First-principles data

orthorhombic CH₁₀AlFN₂O₆P₂ (Cmcm), self-trapped hole; r²SCAN+rVV10; polaron self-trapping energy: 1.06 eV; Et − Ev: 2.47 eV; strain energy of the distorted lattice: 1.41 eV; hopping energy barrier E_hop: 0.43 eV
tetragonal CaZrSiS₂ (P4/nmm); r2SCAN; atomic volume: 19.5 Å3/atom
monoclinic MgCdSb₄ (C2); r²SCAN+rVV10; atomic volume: 31.0 Å3/atom
rhombohedral Rb₄PmAc₃O₈ (R3̄m); r2SCAN; closest Pm–O contact distance: 2.44 Å; closest Ac–O contact distance: 2.52 Å; closest Rb–O contact distance: 3.00 Å
triclinic Cs₂SiOS₂ (P1̄); r²SCAN+rVV10; ⟨q_Bader⟩(Cs): 0.83 e; ⟨q_Bader⟩(Si): 2.99 e; ⟨q_Bader⟩(O): -1.69 e; ⟨q_Bader⟩(S): -1.48 e
rhombohedral La₂Rh₃Ge (R3̄m); HSEsol; wavenumber of the lowest-lying optical phonon at the Brillouin zone centre (negative if imaginary): 83.33 cm-1
BaCuBiSb (P4/nmm); r²SCAN+rVV10; Ba 5d partial density of states at the Fermi level per eV per Ba atom: 0.45; Cu 3d partial density of states at the Fermi level per eV per Cu atom: 0.19; Bi 6s partial density of states at the Fermi level per eV per Bi atom: 0.029; Bi 6p partial density of states at the Fermi level per eV per Bi atom: 0.58; Sb 5s partial density of states at the Fermi level per eV per Sb atom: 0.010; Sb 5p partial density of states at the Fermi level per eV per Sb atom: 0.64
Ag3TeSe (R32); r2SCAN; imaginary part of the dielectric constant due to interband transitions at 3 eV: 6.3; imaginary part of the dielectric constant due to interband transitions at 5 eV: 7.4